compound	symmetry	system	measured	method	remark	result
In2ZrF6	P-3m1	-3.6% biaxial strain in the (0001) plane	-	rVV10	-	volume 17.1 Å³/atom
Gd2US5	Pnma, no. 62	-	-	r2SCAN	-	theoretical band gap 0.25 eV
RhAu2Zn8	C2/m	-	-	r2SCAN	metallic, and in good metals electrons carry most of the heat	bulk over shear modulus 4.82; longitudinal sound speed 3.56 km/s; transverse sound speed 1.44 km/s; mean sound speed 1.63 km/s; Debye temperature 195 K; minimum lattice thermal conductivity 0.58 W/(m K)
BiMgF<sub>6</sub>	P-31c, #163	-	-	r2SCAN	-	largest spin moment within a sphere 0.14 μB; mean spin splitting in the top 1 eV of filled states 0.001 eV; mean spin splitting in the bottom 1 eV of empty states 0.00 eV; best other order less best altermagnet 0.7 meV per magnetic atom
SrIrCl<sub>6</sub>	C2/c, #15	calculated at 300 K	-	r2SCAN+rVV10	-	lattice thermal conductivity within one 100 nm grain (a) 0.61 W/(m K); lattice thermal conductivity within one 100 nm grain (b) 0.50 W/(m K); lattice thermal conductivity within one 100 nm grain (c) 0.74 W/(m K)
Al<sub>2</sub>O<sub>3</sub>	C2/m, #12	mobile holes (h⁺)	-	r2SCAN + spin-orbit coupling	-	highest power factor over relaxation time (300 K) 12 ×10¹⁰ W/(m K² s); highest power factor over relaxation time (600 K) 22 ×10¹⁰ W/(m K² s); highest power factor over relaxation time (900 K) 28 ×10¹⁰ W/(m K² s)
WS2	P-6m2	W on S's site, site 2h at 1/3 2/3 0.08, in the growth that favours it most	-	r2SCAN+rVV10 with HSE06 band edges	-	formation energy with Fermi level in mid gap 5.03 eV
Na<sub>8</sub>As<sub>2</sub>Po	Immm, #71	-	-	r2SCAN+rVV10	-	distance to the next valence band 0.13 eV
NaPb<sub>2</sub>InI<sub>6</sub>	R3, #146	-	-	r2SCAN+rVV10	-	electrons per atom (filled shells, Pb 6s) 2.0; band centre from the valence band top (filled shells, Pb 6s) -7.68 eV; electrons per atom (filled shells, Pb 6p) 1.6; electrons per atom (filled shells, In 5s) 2.0; band centre from the valence band top (filled shells, In 5s) -2.69 eV; electrons per atom (filled shells, In 5p) 1.0
β-Al<sub>0.5</sub>Ga<sub>1.5</sub>O<sub>3</sub>/β-AlIn<sub>0.5</sub>Ga<sub>0.5</sub>O<sub>3</sub> heterostructure on a (010) β-Ga<sub>2</sub>O<sub>3</sub> substrate	-	-	-	a dielectric-dependent hybrid + spin-orbit coupling	-	electron barrier from the first layer into the second -0.438 eV; theoretical first layer's gap 5.440 eV; theoretical second layer's gap 5.138 eV
MgZn(SO<sub>4</sub>)<sub>2</sub>	P2<sub>1</sub>/c, #14	-	-	r2SCAN	-	energy above hull 2 meV/atom; cohesive energy 4.49 eV/atom; density 3.41 g/cm³
Rb<sub>2</sub>Li<sub>2</sub>TeSe	Imma, #74	-	-	HSE06	-	theoretical smallest direct gap 3.105 eV
RhVO<sub>4</sub>	P-1, #2	-	-	r2SCAN	-	volume 9.9 Å³/atom
ZnIn4Se5	P-3m1	-	-	HSE06	-	theoretical least direct gap 1.39 eV; theoretical band gap with spin-orbit coupling 1.35 eV
Mo2AlB2	P4/mbm	-	-	r2SCAN	-	elastic constant (C11) 467 GPa; elastic constant (C12) 187 GPa; elastic constant (C13) 174 GPa; elastic constant (C33) 493 GPa; elastic constant (C44) 208 GPa; elastic constant (C66) 131 GPa
Mo<sub>2</sub>GaC(11-20)	R3m, #160	7.5 Å thick film	-	PBEsol	-	surface energy 2.52 J/m2
tetragonal TlInTe2	I4/mcm	-	-	HSE06 + spin-orbit coupling	-	undoped Seebeck coefficient with scattering by density of states (600 K) 280 μV/K; undoped Seebeck coefficient with scattering by density of states (900 K) 179 μV/K
NaGdMgWO<sub>6</sub>	P2<sub>1</sub>, #4	-	-	r2SCAN	-	mean Bader basin volume (Na) 8.1 Å³; mean Bader basin volume (Gd) 13.7 Å³; mean Bader basin volume (Mg) 4.6 Å³; mean Bader basin volume (W) 8.6 Å³; mean Bader basin volume (O) 13.4 Å³
Sc3Co7Ga2	C2/m	Fe substituting for Co (6-fold site), 1 in 21	-	PBEsol	-	density of states within about 0.4 eV of the Fermi level 1.121 states/eV per atom; spin polarisation near the Fermi level -31.31 %; net spin moment of the cell 13.91 μB; largest spin moment on one atom 1.808 μB
Bi<sub>2</sub>GeSe<sub>4</sub>	R-3m, #166	-	-	r2SCAN+rVV10	-	theoretical layer band gap 1.04 eV; theoretical layer least direct gap 1.30 eV; theoretical layer band gap with spin-orbit coupling 0.59 eV
Ba2RuOF6	Cc	-	-	r2SCAN	-	bulk over shear modulus 1.97; longitudinal sound speed 4.49 km/s; transverse sound speed 2.47 km/s; mean sound speed 2.75 km/s; Debye temperature 329 K; minimum lattice thermal conductivity 0.84 W/(m K)
V2Mn3Al	Cmmm	+1.6% uniaxial strain along [100], other dimensions held	-	PBEsol	doubtful	lowest optical phonon at the zone centre (negative if imaginary) 176.8 cm⁻¹
K2Mn(SO4)F3	Pbcn	-	density = 2.87 g/cm³ (single crystal, X-ray density)	r2SCAN+U	-	energy above hull 0.0 meV/atom; density 2.88 g/cm³
Ba<sub>2</sub>Cu<sub>2</sub>SeSF<sub>2</sub>	P4mm, #99	-	-	r2SCAN	without LO-TO splitting	highest zone-center phonon 289 cm-1
Ho<sub>2</sub>Th	R-3m, #166	-	-	r2SCAN	-	volume 31.2 Å³/atom
NiAu<sub>2</sub>	C2/m, #12	pressure: 4 GPa	-	MACE-MPA-0 (machine-learned potential)	-	volume 15.3 Å³/atom
Cd<sub>2</sub>Zn<sub>3</sub>SSe<sub>4</sub>	R3m, #160	-	-	PBEsol	-	elastic Debye temperature 238.0 K
U3Co2Si7	Cmmm	-	-	r2SCAN	-	electrons per atom (filled shells, U 6d) 3.1; band centre from the Fermi level (filled shells, U 6d) -3.74 eV; electrons per atom (filled shells, U 5f) 2.9; band centre from the Fermi level (filled shells, U 5f) -0.85 eV; electrons per atom (filled shells, Co 3d) 8.0; band centre from the Fermi level (filled shells, Co 3d) -2.41 eV
YPd9Ag2	P4/mmm	-	-	r2SCAN	-	electrons per atom (filled shells, Y 4d) 1.9; band centre from the Fermi level (filled shells, Y 4d) -2.82 eV; electrons per atom (filled shells, Pd 4d) 9.4; band centre from the Fermi level (filled shells, Pd 4d) -2.34 eV; electrons per atom (filled shells, Ag 4d) 9.8; band centre from the Fermi level (filled shells, Ag 4d) -4.26 eV
C12H10AgN3O5	C2	-	-	r2SCAN+rVV10	-	electron mass (at 2° from c) 3.0 m_e; electron mass (along b) 7.8 m_e; electron mass (at 2° from the normal to the bc plane) 17 m_e
Cs<sub>2</sub>Se<sub>2</sub>	Pbam, #55	-	-	r2SCAN+rVV10	-	electron density of states mass 2.2 m_e; effective density of conduction states at 300 K 8.1e+19 per cm³; distance to the next conduction band 0.23 eV; hole mass 1.1 m_e; hole density of states mass 1.6 m_e; effective density of valence states at 300 K 5.1e+19 per cm³
double perovskite LiNd<sub>2</sub>OsO<sub>6</sub>	-	calculated at 600 K	-	r2SCAN	-	median free path (heat carriers) 15 nm; median speed (heat carriers) 2.6 km/s; median lifetime (heat carriers) 4.4 ps